{"formula": "C2 Nb1 Ti1", "sg": "P63/mmc", "xc": "r²SCAN", "unit cell volume [Å³]": 85.44, "number of atoms in the cell": 8, "volume per atom [Å³]": 10.68}
{"formula": "A15 Ti3Ir", "xc": "r²SCAN", "volume of the unit cell [Å³]": 124.7, "number of atoms in the cell": 8}
{"formula": "In4 Mg1 Se7", "sg": "P21", "xc": "HSEsol", "unit cell volume (24 atoms) [Å³]": 676.1}
{"formula": "P2 Se3 Y4", "sg": "P-6m2", "xc": "PET-MAD-S 1.6 (machine-learned potential)", "conventional cell volume (Z = 1) [Å³]": 245.3}
{"formula": "O12 Si3 Sn2 Ti1", "sg": "P2", "xc": "SevenNet-0+D3(BJ) (machine-learned potential)", "unit cell volume (18 atoms) [Å³]": 271.3}
{"formula": "Hf1 Re1 Si1", "sg": "P-62m", "xc": "PBEsol", "cell volume V (Z = 3) [Å³]": 139.1, "volume per atom [Å³]": 15.46}
{"formula": "Ag1 H2 Li1", "sg": "Pmn21", "xc": "SevenNet-0 (machine-learned potential)", "cell volume V (8 atoms) [Å³]": 81.48, "volume per atom [Å³]": 10.19}
{"formula": "H5 Ta4 V8", "sg": "P-6m2", "xc": "r²SCAN", "unit-cell volume (17 atoms) [Å³]": 193.8}
{"formula": "As1 Ni2 Pd1 Te1", "sg": "P21/m", "xc": "PBEsol", "conventional cell volume [Å³]": 162.0, "number of formula units Z": 2}
{"formula": "Sr2AuAsO6", "sg": "C2/m", "xc": "r²SCAN", "unit-cell volume [Å³]": 264.9, "number of formula units Z": 2}
{"formula": "Cs1 Dy1 Se3 Sr1", "sg": "P21/c", "xc": "r²SCAN", "unit cell volume (Z = 4) [Å³]": 777.8, "volume per atom [Å³]": 32.41}
{"formula": "RbScIn2Cl6", "sg": "R3", "xc": "SevenNet-l3i5 (machine-learned potential)", "cell volume (hexagonal axes) [Å³]": 1047, "number of formula units Z": 3, "volume per atom [Å³]": 34.89}
{"formula": "In1 Y1 Zn1", "sg": "P-6m2", "xc": "PBEsol", "cell volume (3 atoms) [Å³]": 65.47}
{"formula": "Hg6 S2 Se1 Te3", "sg": "P3m1", "xc": "Stillinger-Weber (force field)", "volume of the conventional unit cell [Å³]": 355.4, "number of atoms in the cell": 12}
{"formula": "Ag2CdGeSe3Te", "sg": "Cm", "xc": "HSE06", "unit cell volume [Å³]": 448.1, "number of formula units Z": 2}
{"formula": "Cl1 Hf1 S2 Tl1", "sg": "P21/m", "xc": "PET-OMat-S (machine-learned potential)", "cell volume [Å³]": 273.5, "number of atoms in the cell": 10}
{"formula": "Cu4 Li1 Th1", "sg": "F-43m", "xc": "r²SCAN", "unit cell volume [Å³]": 373.4, "number of formula units Z": 4}
{"formula": "Ga1 In1 S5 Te1", "sg": "P1", "xc": "PET-MAD-S 1.6 (machine-learned potential)", "unit cell volume [Å³]": 221.0, "number of formula units Z": 1}
{"formula": "Sb2 Se2 Te1", "sg": "R-3m", "xc": "PBE+D3(BJ)", "unit-cell volume (hexagonal axes) [Å³]": 417.9, "number of atoms in the cell": 15}
{"formula": "HfSnS3", "sg": "R-3", "xc": "HSE06+D3", "volume of the unit cell (hexagonal axes) [Å³]": 702.6, "number of formula units Z": 6, "volume per atom [Å³]": 23.42}
{"formula": "chromium nitride", "sg": "P-6m2", "xc": "PET-OMAD-S (machine-learned potential)", "unit cell volume [Å³]": 15.63, "number of atoms in the cell": 2}
{"formula": "Ag5 Zr1", "sg": "C2/m", "xc": "EAM (force field)", "unit cell volume (12 atoms) [Å³]": 216.5, "volume per atom [Å³]": 18.04}
{"formula": "As3 Ba1 Sr5", "sg": "P1", "xc": "r²SCAN", "unit cell volume [Å³]": 1628, "number of formula units Z": 5}
{"formula": "Ba1 Hg1", "sg": "Pm-3m", "xc": "LDA", "cell volume [Å³]": 65.96, "number of formula units Z": 1}
{"formula": "Ge1 O4 Ti1", "sg": "Cmmm", "xc": "LDA", "unit cell volume [Å³]": 116.3, "number of formula units Z": 2}
{"formula": "Tl2AgCu2F7", "sg": "I4/mmm", "xc": "r²SCAN", "unit cell volume [Å³]": 355.9, "number of atoms in the cell": 24}
{"formula": "In5 P1 Sb4", "sg": "R3m", "xc": "PBE", "unit-cell volume (hexagonal axes) [Å³]": 1033, "number of formula units Z": 3}
{"formula": "Al2 Co2 S5", "sg": "C2", "xc": "r²SCAN+rVV10", "cell volume [Å³]": 708.5, "number of atoms in the cell": 36, "volume per atom [Å³]": 19.68}
{"formula": "Br1 Nb1 S1", "sg": "R3m", "xc": "optB86b-vdW", "cell volume V (hexagonal axes, 36 atoms) [Å³]": 798.5, "volume per atom [Å³]": 22.18}
{"formula": "NaLi2CrO4", "sg": "I-42m", "xc": "PBEsol", "unit cell volume (Z = 2) [Å³]": 177.6, "volume per atom [Å³]": 11.10}
{"formula": "TiNbCN", "sg": "R3m", "xc": "r²SCAN", "unit cell volume (hexagonal axes) [Å³]": 125.2, "number of formula units Z": 3}
{"formula": "MgTe", "sg": "Fm-3m", "xc": "PBE+SOC", "unit-cell volume [Å³]": 213.4, "number of formula units Z": 4}